{"formula": "Al2 Sr1 Zn2", "sg": "#139", "xc": "r2SCAN meta-GGA", "energy above hull [meV/atom]": 0.0, "cohesive energy [eV/atom]": 2.71, "states at Fermi level [per eV per atom]": 0.34, "unenhanced Sommerfeld coefficient [mJ/(mol K²)]": 4.05, "density [g/cm³]": 4.45}